DFT results

We ran r2SCAN meta-GGA on Ca<sub>4</sub>Pd<sub>3</sub> in C2/m and found that its CIE L* is 76, its a* coordinate in CIELAB color space is 6, its CIE 1976 b* coordinate is 14 and its C* is 16.